Computed values

Crystal  Symmetry  Case  Theory  Remark  Result
Pt5Al  P4/mmm  (110) surface, 9.8 Å film  DFT-PBEsol  -  work function 5.40 eV
In2Nb3HS6  No. 165  -  r2SCAN+rVV10  -  rigidity modulus 22 GPa; Young's modulus of elasticity 54 GPa
Ba2MnTaO6  No. 139  -  r2SCAN+U  -  E_f -3.08 eV/atom
NbFeNi2  No. 139  -  r2SCAN + SOC  -  m_orb(Fe) for M ∥ c 0.050 μ_B; m_orb(Ni) for M ∥ c 0.010 μ_B; orbital moment of Ni for a-axis magnetisation 0.014 μ_B
Tb0.9Hf0.1O1.55/Ga2AsP insulator-semiconductor interface  -  -  r2SCAN with hybrid band edges  a learned potential made the glass; this method failed its lab check; 4f levels left out  ΔEc (Tb0.9Hf0.1O1.55 relative to Ga2AsP) 1.497 eV; ΔEv (barrier for holes) 2.395 eV
Fe2PdBr6Cl2  No. 147  -  hybrid DFT (HSE06)  -  calculated smallest direct gap 2.34 eV
LaYBi(100)  No. 139  8.9 Å film  r2SCAN+SOC  -  work function 3.07 eV
Ag2Cu4Ir  No. 44  -  DFT-PBEsol  -  N(E) within ~0.2 eV of EF 0.564 states/eV per atom